Computed values

* monoclinic Sc₂S₃ (scandium(III) sulfide) (C2/c), (0 1 0) surface, 5.4-Å-thick slab: DFT (PBEsol) surface electron affinity 3.82 eV
* monoclinic indium niobate (1 1 1̄) surface, terminated by O over O and O, from the bulk band edges: DFT (r2SCAN) surface electron affinity 3.88 eV
* orthorhombic LiB₆C (0 1 1) surface (Amm2), terminated by 2 C over Li, from the bulk band edges: DFT (r2SCAN) surface electron affinity 3.87 eV
* CdZn2O3 (I-4m2), (100) surface, 8.3 Å film: WC surface electron affinity 4.49 eV
* alpha-NaFeO2-type SrHfN₂ (101̄1) surface (R3̄m), terminated by half a plane of Sr over N, from the bulk band edges: hybrid DFT (HSE06) (remark: The ionisation energy lies outside the usual range, so it may be wrong) surface electron affinity 0.85 eV
* BaZn2V2O8 (P-3), (10-11) surface, ending in O over Zn, from the bulk band edges: DFT (r2SCAN) surface electron affinity 3.02 eV
* rhombohedral Ba₆Ni₅O₁₅ (101̄1) surface (R32), terminated by O over BaNi, from the bulk band edges: hybrid DFT (HSE06) surface electron affinity 2.34 eV
* rhombohedral GaRuF₆ (112̄0) surface (R3̄), terminated by 2 F over F, from the bulk band edges: DFT (r2SCAN) surface electron affinity 6.44 eV
* FeNbF6 (P-1), (01-1) surface, ending in F over 2 F, from the bulk band edges: r2SCAN+U surface electron affinity 4.50 eV
* CuTe2I (P21/c), (100) surface, ending in I over Cu, from the bulk band edges: r2SCAN+rVV10 surface electron affinity 4.94 eV
* LiScI4 (C2/m), sheet, 2 layers: DFT (LDA) surface electron affinity 4.86 eV
* orthorhombic HgCdS₂ (0 1 0) surface (Pmn2₁), terminated by half a plane of HgS over CdS, from the bulk band edges: r2SCAN+rVV10 surface electron affinity 5.84 eV
* La4Ti3O12 (R-3), (10-11) surface, ending in O over Ti, from the bulk band edges: DFT (r2SCAN) surface electron affinity 3.13 eV
* rhombohedral Sr₃Mn₂O₈ (0001) surface (R3̄m), terminated by Sr over 3 O, from the bulk band edges: hybrid DFT (HSE06) surface electron affinity 1.07 eV
* monoclinic C₈H₈CoN₄O₂S₂ (0 1 0) surface (P2₁/c), terminated by H over H and C, from the bulk band edges: r2SCAN+rVV10 surface electron affinity 3.56 eV
* trigonal SrZnNiF₆ (101̄1) surface (P3̄1c), terminated by F (out of SrF₂) over Zn, F, F, F and Ni, from the bulk band edges: r2SCAN+U surface electron affinity 2.49 eV
* rhombohedral BaSeF₆ (112̄0) surface (R3̄m), terminated by 2 F over BaSeF₂, from the bulk band edges: DFT (r2SCAN) surface electron affinity 2.40 eV
* tetragonal ScIn(AsO₄)₂ (1 0 1) surface (I4̄m2), terminated by Sc over 2 O, from the bulk band edges: DFT (r2SCAN) surface electron affinity 3.38 eV
* monoclinic Sm₂OS₂ (1 0 2̄) surface (P2₁/c), terminated by S over Sm, from the bulk band edges: hybrid DFT (HSE06) (remark: 4f levels left out) surface electron affinity 2.69 eV
* monoclinic CaSb₂O₄ (6 0 1̄) surface (C2/m), terminated by half a plane of Sb over O, O, O, half a plane of Sb, Ca, half a plane of Sb, O, O, O, O, O, half a plane of Sb and Ca, from the bulk band edges: r2SCAN+rVV10 surface electron affinity 2.35 eV
* tetragonal Zn₂SeS (0 0 1) surface (P4̄m2), terminated by half a plane of Zn over Se, from the bulk band edges: DFT (r2SCAN) surface electron affinity 3.47 eV
* monoclinic Sr₃Al₂Bi₄ (1 1 0) surface (C2/c), terminated by half a plane of Sr over Bi, from the bulk band edges: hybrid DFT (HSE06) surface electron affinity 2.39 eV
* rhombohedral HgGa₄Sb₄Te (011̄20) surface (R3m), terminated by HgGa₄Sb₄Te over HgGa₄Sb₄Te, from the bulk band edges: r2SCAN+rVV10 surface electron affinity 4.57 eV
* α-terbium disilicate (0 1 1̄) surface, terminated by 3 O over O, from the bulk band edges: hybrid DFT (HSE06) (remark: 4f levels left out) surface electron affinity 1.99 eV